Simulation summary

[r²SCAN+rVV10] GeI2 (P-3m1, #164), 2D sheet, 1L: E_vac − E_VBM = 6.0 eV
[r²SCAN+rVV10] C16H34Cu2N8O2PtS4 (P-1, #2): mean Bader charge on sulfur atoms = 0.26 e
[HSE] Pd4Ni5 (I4/mmm, #139), (110) face, 11.0 Å thick: theoretical band gap = 0.0 eV
[r²SCAN] NiAs-type CoAs: volumetric mass density = 8.21 g/cm³, decomposition energy (negative if stable) = 43 meV/atom, cohesive energy (E_coh) = 3.96 eV/atom, DOS at E_F = 0.49 per eV per atom; vs experiment: CoAs (modderite, Pnma): density = 8.28 g/cm³ (calculated from X-ray cell)
[r²SCAN] YIr6Ge4 (P-6m2): ħω_p (intraband, unscreened) = 2.64 eV, smallest principal value of unscreened ħω_p = 2.38 eV, lowest plasmon frequency = 21.61 eV, solar absorptance α_s (opaque) = 49 %, daylight transmittance of a 10 nm film = 24 %, bandwidth of hyperbolic dispersion = 0.00 eV
[HISS] Ni8Al (I4/mmm), neutral N interstitial, 27-atom cell: net spin magnetic moment per cell = 17.96 μ_B, maximum local spin moment = 0.951 μ_B
[r²SCAN with spin–orbit coupling] ZrAs2 (Pnma), holes (remark: The undoped crystal's own electrons and holes change the coefficient by 10 μV/K or more up to 10²⁰ per cm³ at 300 K, up to 10²¹ at 600 K and up to 10²¹ at 900 K, and the second set's often at heavier doping and lower temperature too. Those values, of which some even have their sign reversed, hang on the overlap, and on giving electrons and holes the same relaxation time. r2SCAN can close a real gap. HSE06 gives these bands no gap): absolute Seebeck coefficient S(T = 600 K) at doping level N = 1e+18 cm⁻³ = -15 μV/K, absolute Seebeck coefficient S(T = 600 K) at doping level N = 1e+19 cm⁻³ = -15 μV/K, absolute Seebeck coefficient S(T = 600 K) at doping level N = 1e+20 cm⁻³ = -11 μV/K, absolute Seebeck coefficient S(T = 600 K) at doping level N = 1e+21 cm⁻³ = 29 μV/K
[r²SCAN] LaYRhGa (Amm2, #38): volume-normalised absorption cross-section of a small spherical particle in water over 400–700 nm = 18 μm²/μm³, volume-normalised absorption cross-section of a small spherical particle in water over 700–1350 nm = 5.5 μm²/μm³
[r²SCAN] LiGeTaO5 (P21/c, #14): average Bader volume of Li = 3.3 Å³, average Bader volume of Ge = 7.9 Å³, average Bader volume of Ta = 8.9 Å³, average Bader volume of O = 16.0 Å³
[r²SCAN] AmOBr (P4/nmm, #129): 4p-projected electron count per Br site in the occupied bands = 5.3, occupied Br 4p band centre relative to E_F = -3.06 eV
[r²SCAN+rVV10] Tl2Ba2Ca3Cu4O12 (I4/mmm, #139): shear modulus G = 60 GPa, modulus of elasticity = 153 GPa
[PET-OMAD-S+D3(BJ) (machine-learned potential)] Sr3PBr3 (Pm-3m, #221): bulk modulus = 39 GPa
[PBEsol+DMFT] NbW2S4 (C2/m): largest screened d-shell local moment in the paramagnetic phase = 0.239 μ_B, maximum equal-time d-shell moment = 1.726 μ_B, ratio of the quasiparticle effective mass to the band mass = 1.105
[PET-OMAD-S (machine-learned potential)] Nb7C2N5 (Immm), +2% biaxial strain in the (010) plane: ΔE vs. the undeformed cell = 15.90 meV/atom, average in-plane stress (tensile positive) = 11.15 GPa
[r²SCAN] Nb4CrSi3 (I4/mcm, #140), (110) face, Cr2Si2-terminated, with 2 Nb beneath and, on the other side, terminated by 2 Nb, with Si beneath: average surface energy = 2.44 J/m², tensile surface stress averaged over both faces and all in-plane directions = 1.8 N/m
[r²SCAN] K2Y2Sb2S9 (Pba2): E_f = -1.3 eV/atom